DFT results

| Crystal | Space group | System | Method | Result |
|---|---|---|---|---|
| yttrium cobalt germanide (YCo₂Ge₂) | #139 | (001) face, Ge-terminated, with 2 Co beneath and, on the other side, Y-terminated, with Ge beneath | r2SCAN | average surface energy 1.45 J m-2; tensile surface stress averaged over both faces and all in-plane directions 0.3 N/m |
| Ba₂GaGeP | #11 | - | r²SCAN + spin-orbit coupling | valence-band spin-splitting energy 0.00 meV; valence-band spin-splitting coefficient α 0.00 eV Å; conduction band spin-splitting energy 0.00 meV; spin-splitting parameter α of the conduction band 0.00 eV Å |
| bismuth chromium bromide (BiCrBr₆) | #5 | - | r²SCAN+U+rVV10 | ΔHf -0.89 eV per atom |
| C₁₀H₈Br₂F₂Sb₂Pt | #2 | +1% (100) biaxial strain | HSE06+D3 | volume 14.3 Å3/atom |